At the r2SCAN level, the Ga 2p core level of Ga7AlP8 in F-43m (reference: gallium, in space group 64) shows a binding energy with respect to the top of the valence band of 1116.43 eV, a XPS chemical shift of 0.03 eV, a core-level shift excluding final-state screening of -0.65 eV and a final-state contribution to the core-level shift of 0.68 eV.
According to r²SCAN+rVV10 with HSE06 band edges, the orthorhombic PdS2(001)/tetragonal SnO2(100) interface has a VBM of PdS2 relative to SnO2 of 2.85 eV and a CBM of PdS2 relative to SnO2 of 0.907 eV.
At the r2SCAN level, the (013) facet of Al2Cr in Pnma (terminated by Al2Cr over Al2Cr) shows an on-site magnetic moment μ of the outermost Cr atoms of 3.36 Bohr magnetons.
According to MACE-MPA-0 (machine-learned potential), NiRuSb2Ti2 in I-42d has an elastic stiffness c44 of 50.98 GPa, a ν_VRH of 0.323, a longitudinal sound speed in the polycrystalline material of 5.582 km/s, a transverse sound velocity vt of the polycrystalline aggregate of 2.853 km/s and a Debye temperature from elastic constants of 360.5 K.
At the r2SCAN level, magnesium pyrosulfate (MgS2O7) in P-1 (at T = 300 K) shows a third-order force as a percentage of the second-order force for classical thermal displacements of 12.
At the r²SCAN with HSE06 band edges level, carbon on the oxygen site in y-yttrium disilicate (2e (0.99, 0.25, 0.34)) (remark: further charges may be stable) shows a PL band width W(300 K) for electron capture by the +2 state of 0.95 eV.
According to r²SCAN+rVV10, Bi3In2Sr2 in C2/m has a worst-axis ρ0λ of 229 ×10⁻¹⁶ Ω m².
At the r2SCAN level, O7SbY3 in P-1 shows a second-order elastic constant C45 of 8.4 GPa, a second-order elastic constant C46 of -0.6 GPa and a second-order elastic constant C56 of 5.6 GPa.
According to r²SCAN with HSE06's shift, amorphous Ge37Se55Te8 (remark: a learned potential made the glass; this method failed a lab check: Tauc gap, between like materials) has a computed Tauc gap energy ET of 1.060 eV.
At the PBEsol+DMFT level, Al2Mn in P4/mmm (lattice parameters set to MnGa2 values) shows a maximum PM-phase persistent d-shell moment of 1.265 Bohr magnetons, an instantaneous d-shell moment (maximum over sites) of 2.255 Bohr magnetons and a quasi-particle mass in units of the bare band mass of 2.756.
According to r²SCAN+rVV10, Ca2RhY in Amm2 has a Re εr at 633 nm wavelength of -3.8 and an imaginary part of the dielectric function at 633 nm of 11.
According to r2SCAN, a neutral Se vacancy in RhPSe in P213 (Se-rich) has a formation energy of the unrelaxed defect of 3.94 eV and a total magnetic moment change ΔM of 0.0 Bohr magnetons.